Computed values

r²SCAN+rVV10 gives amorphous In59Al33Si8 oxide (remark: a learned potential made the glass) an electronic dielectric constant of 3.70 and a static dielectric constant of 13.1.
r²SCAN+rVV10 gives amorphous Si79Al21 oxynitride with 27% N (remark: a learned potential made the glass) an electronic dielectric constant of 2.67 and a static dielectric constant of 5.50.